Computed values

In3Ba9O2 (P-3m1) was studied in DFT (r2SCAN), where its (ρλ)_max (worst transport axis) equals 33.6 ×10⁻¹⁶ Ω m² and its spin polarization P of the electric current equals -37 %.
Within DFT (LDA), Ti3SnO (Cmcm) is found to have an elastic shear modulus of 55 GPa and a modulus of elasticity of 148 GPa.
In the lab, AlSb (F-43m) shows a thermal conductivity of 60 W/(m K) (298 K, undoped). AlSb was studied in DFT (r2SCAN), where its mean κ_lat (T = 300 K) equals 62.30 W/(m K) and its average lattice thermal conductivity of the isotopically pure crystal at 300 K equals 65.97 W/(m K).
CdNaSb (Pnma) (temperature: 300 K) was studied in r2SCAN+rVV10, where its phonon frequency at 50% of cumulative κ_lat (grain size 100 nm) equals 35 1/cm and its phonon frequency at 90% of cumulative κ_lat (grain size 100 nm) equals 82 1/cm.